Ni2 Sb1 Sn1 in Pbcm by DFT (r2SCAN) => volume of the unit cell 272.0 Å³, number of atoms in the cell 16
Ce5 O16 Zr3 in C222 by DFT (r2SCAN) => unit-cell volume 613.0 Å³, number of formula units Z 2
Ba1 Br1 O2 Tl1 in Cmcm by DFT (r2SCAN) => cell volume 443.2 Å³, number of formula units Z 4, volume per atom 22.16 Å³
Au1 Ca1 In2 in Cmcm by optB86b-vdW => unit cell volume (Z = 4) 377.0 Å³
Ce1 Cl1 Se1 in P4/nmm by SevenNet-l3i5 (machine-learned potential) => unit-cell volume 147.5 Å³, number of atoms in the cell 6
Ti3Pt in Pm-3n by SevenNet-0 (machine-learned potential) => unit-cell volume 128.2 Å³, number of formula units Z 2
Hf1 Mg4 O8 Si1 in F-43m by SCAN => unit cell volume 578.0 Å³, number of atoms in the cell 56
Y2CuSn in Amm2 by DFT (r2SCAN) => volume of the conventional unit cell 200.8 Å³, number of formula units Z 2
Si2 Zr1 in P6422 by MACE-MPA-0 (machine-learned potential) => conventional cell volume 145.7 Å³, number of formula units Z 3
Be1 Cs4 P2 in R-3m by hybrid DFT (HSE06) => volume of the unit cell (hexagonal axes, 21 atoms) 859.0 Å³
Co2 Ge1 V1 in I4/mmm by hybrid DFT (HSE06) => volume of the unit cell (8 atoms) 94.56 Å³
YbLu2Te4 in Cmmm by r2SCAN+rVV10 => volume of the conventional unit cell 435.4 Å³, number of formula units Z 2, volume per atom 31.10 Å³
CrFeIr6 in Pmma by DFT (r2SCAN) (remark: not the ground state) => volume of the unit cell 221.5 Å³, number of formula units Z 2
Cr1 Cu3 Pt12 in P4/mmm by DFT (r2SCAN) => unit cell volume (16 atoms) 232.3 Å³
B2 CoAl in Pm-3m by r2SCAN+rVV10 => cell volume (2 atoms) 22.33 Å³
Cu2SnS3 in Imm2 by BEEF-vdW => unit-cell volume (12 atoms) 253.3 Å³
Fe3 Ni5 Pt2 in P4/mmm by DFT-LDA => cell volume 113.6 Å³, number of atoms in the cell 10, volume per atom 11.36 Å³
Ru2IrNi2Al5 in P4mm by MACE-MPA-0 (machine-learned potential) => unit cell volume 130.1 Å³, number of formula units Z 1, volume per atom 13.01 Å³
La2RuRhGe4 in Pm by DFT (r2SCAN) => unit cell volume (8 atoms) 163.8 Å³, volume per atom 20.48 Å³
Ba1 Sn2 Te2 in P-3m1 by r2SCAN+rVV10 => cell volume 212.0 Å³, number of atoms in the cell 5
Ce3 S6 Zn1 in Cmc21 by DFT (r2SCAN) => unit-cell volume 976.4 Å³, number of formula units Z 4
O7 Si2 Sm2 in P21/c by DFT (r2SCAN) => volume of the unit cell (44 atoms) 528.9 Å³, volume per atom 12.02 Å³
Co1 Si2 Ta1 in Pbam by DFT (r2SCAN) => unit cell volume (Z = 12) 618.7 Å³, volume per atom 12.89 Å³
Cu1 Ni1 W2 in Pmm2 by DFT (PBEsol) => unit cell volume 52.96 Å³, number of formula units Z 1, volume per atom 13.24 Å³